Simulation summary

## GaAs (gallium arsenide)
rev-vdW-DF2 results
a-axis length: 5.713 angstrom
lab value: a = 5.653 Å (sphalerite, 298 K)

## GeSe₂ (germanium diselenide) (I-42d), Te dopant on a Ge site, 1 out of 16
HSE results
a-axis length: 6.119 angstrom
length of lattice vector c: 9.328 angstrom
average distance from the impurity site to the 4 nearest atoms: 2.649 angstrom
change in average atomic volume: 1.464 %